When N on O's site in Sm(SeO3)Cl in Pnma (site 8d at 0.14 0.58 0.07) is calculated with r2SCAN with HSE06 band edges, the emission width at 300 K (electron capture at charge 0) is 0.64 eV. When Al3CoRu2 in Cmmm, No. 65 is calculated with BEEF-vdW (remark: doubtful: it includes the strain energy of another functional's geometry), the formation energy is -0.65 eV per atom. We ran r2SCAN on Au4Ba3Mg2 in C2/m, No. 12 (remark: metallic, and in good metals electrons carry most of the heat) and found that its bulk over shear modulus is 3.16, its longitudinal sound speed is 2.56 km/s, its transverse sound speed is 1.21 km/s, its mean sound speed is 1.36 km/s, its Debye temperature is 131 K and its minimum lattice thermal conductivity is 0.29 W/(m K). We ran HSE06 on BaRhAsO6 in P312 and found that its theoretical band gap is 1.73 eV. When CoRhY2Zn in Imm2, No. 44 is calculated with r2SCAN, the states at the Fermi level per eV per atom of its element (Y 4d) is 0.54, the states at the Fermi level per eV per atom of its element (Co 3d) is 0.52, the states at the Fermi level per eV per atom of its element (Rh 4d) is 0.21 and the states at the Fermi level per eV per atom of its element (Zn 3d) is 0.005. We ran r2SCAN on alpha-beryllium sulphate and found that its shear modulus is 37 GPa and its Young's modulus is 83 GPa. We ran r2SCAN+rVV10 on the beryllium (0001)–B-terminated zirconium diboride (0001) (aluminium diboride type) interface and found that its work of separation is 4.00 J/m², its work of adhesion (at most twice the metal's surface energy) is 3.99 J/m², its contact angle is 0 degrees and its spacing is 1.63 Å. When Ag2HgSeSiTe3 in P1, No. 1 is calculated with WC, the electron effective mass is 0.17 electron masses. We ran HSE06 on a (100) slab of AsNa2NbO6 in C2/c, No. 15 (top layer a half-occupied layer of Na, then O, from the bulk band edges) and found that its surface electron affinity is 1.95 eV. When GaNb2Te4 in C2/m, No. 12 is calculated with r2SCAN+rVV10, the interband ε2 (0.5 eV) is 35, the interband ε2 (0.75 eV) is 18, the interband ε2 (1 eV) is 11, the interband ε2 (1.25 eV) is 9.9, the interband ε2 (1.5 eV) is 7.0 and the interband ε2 (2 eV) is 10. When Sr2MnPt2 in Immm is calculated with r2SCAN, the magnetic moment is 0.00 μB per atom. When Ag vacancy in Ag5SbS4 in Cmc21 (site 8b at 0.19 0.06 0.35) is calculated with r2SCAN with HSE06 band edges, the transition level above valence band (0/-1) is 0.04 eV and the transition level below conduction band (0/-1) is 1.52 eV. When Sr4Nb2O9 in P63/m is calculated with HSE06, the theoretical least direct gap is 5.51 eV and the theoretical band gap with spin-orbit coupling is 5.41 eV. When Al2CoMnPt2Ti2 in P-4m2, No. 115 is calculated with r2SCAN, the field gradient Vzz (Ti) is -0.67 ×10²¹ V/m², the field gradient's asymmetry (Ti) is 0.82, the quadrupole coupling size (Ti) is 3.99 MHz, the highest NQR line (Ti) is 0.794 MHz and the field gradient's asymmetry (Mn) is 0.00. We ran r2SCAN on CdAuS2 in C2/m and found that its formation energy is -0.35 eV per atom. When a chlorine atom occupying an oxygen lattice site in epsilon-molybdic oxide (Wyckoff position 2e at (0.23, 0.25, 0.45)) is calculated with r2SCAN+rVV10 with HSE06 band edges (remark: further charges may be stable), the unpaired electrons (charge +1) is 0.00 and the unpaired electrons (charge 0) is 1. When RuZnO4 in P2/c is calculated with SevenNet-0 (machine-learned potential), the volume is 11.0 Å³ per atom. When AuBa4Cu in P2/m, No. 10 is calculated with HSEsol+SOC, the density of states within about 0.4 eV of the Fermi level is 0.819 states/eV per atom. When BiMoSb in C2/m, No. 12 is calculated with r2SCAN+rVV10, the volume is 25.3 Å³ per atom. When Ca2In2Zn15 in R-3m, No. 166 is calculated with r2SCAN, the quadrupole coupling size (In) is 141 MHz and the highest NQR line (In) is 23.5 MHz. We ran r2SCAN+rVV10 on Ba5Sb4 in Cmce, No. 64 and found that its electron mass (along c) is 1.1 m_e, its electron mass (along b) is 1.5 m_e and its electron mass (along a) is 9.6 m_e. When CuGaTe4Zn2 in I-42m, No. 121 is calculated with r2SCAN+rVV10, the rms displacement at 298 K (Te, c) is 0.101 Å and the rms displacement at 298 K (Te, perpendicular to c) is 0.102 Å. When a neutral gadolinium vacancy defect in GdMg3 in Fm-3m, No. 225 (32 atoms/cell) is calculated with PBEsol (remark: not the ground state), the density of states within about 0.4 eV of the Fermi level is 1.284 states/eV per atom, the spin polarisation near the Fermi level is -60.14 %, the net spin moment of the cell is 50.18 μB and the largest spin moment on one atom is 7.085 μB. When CaAu2P in Cm is calculated with r2SCAN, the theoretical band gap is 0.00 eV. We ran r2SCAN+rVV10 on Hg2SiTe4 in I-4, No. 82 and found that its magnetic moment is 0.00 μB per atom. When PbSr3Te4 in Pm-3m, No. 221 is calculated with HSE06 with spin-orbit coupling, the excess of the least direct gap over the band gap by HSE06 with spin-orbit coupling is 0.02 eV and the narrowing of HSE06's band gap by spin-orbit coupling is 1.19 eV. We ran r2SCAN + SOC on holes in BiAl2S4 in P4/nnc and found that its Seebeck coefficient at 300 K (doping 1e+18 per cm³) is 605 μV/K, its Seebeck coefficient at 300 K (doping 1e+19 per cm³) is 407 μV/K, its Seebeck coefficient at 300 K (doping 1e+20 per cm³) is 218 μV/K and its Seebeck coefficient at 300 K (doping 1e+21 per cm³) is 71 μV/K. We ran r2SCAN+rVV10 on a barium ditelluride (101)/LiAlGe (110) stack and found that its work of separation is 0.990 J/m², its shortest distance across is 2.64 Å and its interface dipole is 0.469 eV. We ran r2SCAN on N2PSc4 in Cmcm, No. 63 and found that its electrons outside the atoms per formula unit is 0.14. When magnesium sulphide in R3m, No. 160 (absolute temperature 300 K) is calculated with r2SCAN, the lattice thermal conductivity is 33 W/(m K), the isotopically pure lattice thermal conductivity is 35 W/(m K), the lattice thermal conductivity in 100 nm grains is 17 W/(m K), the lattice thermal diffusivity is 21 mm²/s, the isochoric heat capacity is 1.60 MJ/(m³ K) and the heat capacity weighted anharmonic linewidth percent of frequency is 0.63. We ran r2SCAN on Nb5Rh6Sn in Cmmm, No. 65 and found that its field gradient Vzz (Sn) is 6.67 ×10²¹ V/m² and its field gradient's asymmetry (Sn) is 0.23. When AsP2S3Th6 in C2/m, No. 12 is calculated with r2SCAN, the width of hyperbolic range is 0.00 eV and the mean interband ε2 from 800 to 2500 nm is 25.